First-principles data

crystal & symmetry & system & theory & result \\
\hline
wurtzite CdSe & P63mc & - & DFT (PBEsol) & lowest zone-center optical phonon frequency (negative if imaginary) 32.97 cm⁻¹ \\
B3 beryllium telluride & - & uniaxial [110] strain of -2.25% & r2SCAN meta-GGA & lowest zone-center optical phonon frequency (negative if imaginary) 457.4 cm⁻¹; average κL at 300 K 82.06 W m-1 K-1; average κL at 300 K (isotopically pure) 167.1 W m-1 K-1 \\
GaIn3Se4 & R3m & - & HSE06+D3(BJ) & lowest zone-center optical phonon frequency (negative if imaginary) 21.89 cm⁻¹ \\
AgW5 & Cmmm & biaxial ε∥ = +1%, (001) plane & MACE-MPA-0 (machine-learned potential) & lowest zone-center optical phonon frequency (negative if imaginary) 61.60 cm⁻¹ \\
double perovskite TaScBa2O6 & Fm-3m & - & r2SCAN meta-GGA & lowest zone-center optical phonon frequency (negative if imaginary) 112.5 cm⁻¹; average κL at 300 K 7.556 W m-1 K-1; average κL at 300 K (isotopically pure) 7.586 W m-1 K-1 \\
Sc2TeS & P6_3/mmc & - & HSE06 hybrid DFT & lowest zone-center optical phonon frequency (negative if imaginary) 83.32 cm⁻¹ \\
ZrTa2Pd3Zn6 & Imm2 & - & PET-MAD-S 1.6 (machine-learned potential) & lowest zone-center optical phonon frequency (negative if imaginary) 28.42 cm⁻¹ \\
B2PN & P-4m2 & - & DFT (PBEsol) & lowest zone-center optical phonon frequency (negative if imaginary) 401.7 cm⁻¹ \\
SnCdLi2S4 & I-42m & - & PET-OMAD-S (machine-learned potential) & lowest zone-center optical phonon frequency (negative if imaginary) 71.54 cm⁻¹ \\
CdZnO2 & P4/mmm & uniaxial [001] strain of +2.4% & DFT (PBEsol) & lowest zone-center optical phonon frequency (negative if imaginary) -150.3 cm⁻¹ \\
VCsCl6 & C2/m & - & PET-OMat-S (machine-learned potential) & lowest zone-center optical phonon frequency (negative if imaginary) 38.67 cm⁻¹ \\
PbCs2Cl4Br2 & I4/mmm & lattice fixed to that of Cs2GeCl4Br2 & DFT-LDA & lowest zone-center optical phonon frequency (negative if imaginary) 44.81 cm⁻¹ \\
Ag2KSbSe4 & I-42m & biaxial ε∥ = +1%, (100) plane & r2SCAN meta-GGA & lowest zone-center optical phonon frequency (negative if imaginary) 28.98 cm⁻¹ \\
MnFe2Al3 & P4/mmm & - & rev-vdW-DF2 & lowest zone-center optical phonon frequency (negative if imaginary) 168.0 cm⁻¹ \\
Mg2LaHgP3 & P63/mmc & - & r2SCAN meta-GGA & lowest zone-center optical phonon frequency (negative if imaginary) 23.10 cm⁻¹ \\
Ga4CdSb4S & R3m & - & r2SCAN meta-GGA & lowest zone-center optical phonon frequency (negative if imaginary) 31.28 cm⁻¹; average κL at 300 K 12.03 W m-1 K-1; lattice contribution to the thermal conductivity normal to the c axis at 300 K 13.73 W m-1 K-1; average κL at 300 K (isotopically pure) 12.24 W m-1 K-1 \\